Simulation summary

RhPd$_2$AuIn$_4$ in R$\bar{3}$m; r²SCAN; electronic density of states at the Fermi level N(E$_F$) 0.43 per eV per atom
Bi$_2$Te$_2$S/germanium monohydride van der Waals heterostructure; r2SCAN+rVV10 (remark: unreliable, as it has next to no gap); binding energy E$_b$ 8.82 meV/Å^2; interface spacing 2.841 Å
B replacing Si at the interface between C49-TiSi$_2$(010) and Si(001), 1.69·10¹⁴ at./cm²; r²SCAN (remark: another sort of site lies lower; an idealized interface; this method failed its lab check); n-type SBH modulation by the interfacial dopant, relative to the undoped contact 0.32 eV
ThSnI6 in P-31c, Y substituting for Th, 1 in 4; PET-OMat-S+D3(BJ) (machine-learned potential); substitution energy 0.32 eV
Cs$_3$PS$_3$ in R3m, ε_[1$\bar{1}$00] = +0.75%, uniaxial; PBEsol; E$_{strain}$ 0.079 meV/atom; applied uniaxial stress (σ > 0 for tension) 0.102 GPa
wolframite-type FeMoO4 in P2/c, (110) surface, 10.7 Å film; r²SCAN (remark: doubtful); calculated E$_{gap}$ 0.00 eV
SrCu2SnSb2 in P-3m1; LDA; atomic volume 23.3 Å³/atom
Ti$_5$Te$_4$/F-terminated diamond(110) interface; r2SCAN with HSE06 band edges (remark: this method failed its lab check); barrier height Φ$_{Bn}$ 0.51 eV; barrier height Φ$_{Bp}$ 4.79 eV
C$_6$H$_{14}$Mn$_2$N$_2$O$_{10}$P$_2$ in P2$_1$/c; r2SCAN+SOC; magnetic anisotropy constant K 0.027 MJ/m³; anisotropy energy E$_{ani}$ 0.027 meV per magnetic atom
As$_2$Se$_5$ in Fdd2; r²SCAN; calculated minimum vertical gap between the valence and conduction bands 1.93 eV
CaMnN$_3$ in Cmcm; r²SCAN; E$_{form}$ -0.55 eV/atom
monoclinic Rb2CeCu3Te5 in C2/m; HSE06; calculated E$_{gap}$ 0.00 eV
Y$_3$Ni$_6$Zn$_5$ in Immm; r²SCAN; ε″ (interband, 3 eV) 12; ε″ (interband, 5 eV) 5.3
MgZn3O4 in P-4m2, on the lattice of CdZn3O4; r²SCAN; frequency of the lowest Γ-point optical mode (negative values denote imaginary frequencies) 105.0 cm⁻¹
KGaSb$_4$ in Pnma; r²SCAN; κ$_L$ along a at 300 K (BTE, r2SCAN) 0.64 W/(m K); lattice thermal conductivity along the b axis at 300 K (BTE, r2SCAN) 2.97 W/(m K); κ$_L$,c(300 K) from DFT (r2SCAN) + phonon BTE 0.66 W/(m K); phonon mean free path at which the normalized cumulative κ$_L$ reaches 0.5 (BTE with r2SCAN, T = 300 K) 16.1 nm; isotopically pure average lattice thermal conductivity at 300 K (r2SCAN, BTE) 1.44 W/(m K); r2SCAN BTE 4ph share of heat-carrying phonon scattering at T = 300 K 12.9 %
Ba2Ca2BiPO in I4mm; r2SCAN+rVV10; constant-volume specific heat capacity at 298 K 0.269 J g⁻¹ K⁻¹
Sc$_2$Zn$_3$ in Cmcm; r²SCAN; electron occupation of the 3d subshell per scandium atom 2.1; occupied Sc 3d band center relative to the Fermi level -1.46 eV; electron occupation of the 3d subshell per zinc atom 9.9; occupied Zn 3d band center relative to the Fermi level -7.28 eV
Al4PAs3 in P-4m2; PBEsol; frequency of the lowest Γ-point optical mode (negative values denote imaginary frequencies) 81.30 cm⁻¹; mean high-frequency relative permittivity 9.225; Tr(κ$_L$)/3 at 300 K 44.43 W/(m K); basal-plane (⊥ c) lattice thermal conductivity at T = 300 K 47.50 W/(m K); c-axis phonon thermal conductivity κ$_{ph}$ at T = 300 K 38.27 W/(m K); Tr(κ$_L$)/3 at 300 K with zero isotopic mass variance 44.43 W/(m K)
Sc$_2$AlN$_3$ in C2/m, same cell size and shape as Sc$_2$GaN$_3$; r2SCAN+D3(BJ)-ATM; calculated minimum vertical band gap 1.747 eV
CsAgSrCl$_4$ in P2$_1$/m; r2SCAN+rVV10; energy above the convex hull 60 meV/atom; cohesive energy per atom 3.66 eV/atom; density ρ 3.71 g/cm3
Co$_4$Rh$_5$ in I4/mmm; r²SCAN; ε$_1$ at 633 nm -20; imaginary part of the dielectric constant at a wavelength of 633 nm 28
Ca$_2$PdF$_6$ in Cmce; r²SCAN; Fröhlich polaron constant α of conduction electrons 17.2; average LO phonon energy 52 meV
orthorhombic MnCoGe, Ge 3d core level, reference: germanium, in space group 227; r²SCAN; XPS binding energy referenced to E$_F$ 28.49 eV; core-level shift -0.87 eV; initial-state core-level shift -0.58 eV; screening contribution to the core-level shift -0.29 eV
CsGdPo$_2$ in R$\bar{3}$m; HSE06; calculated E$_{gap}$ 1.65 eV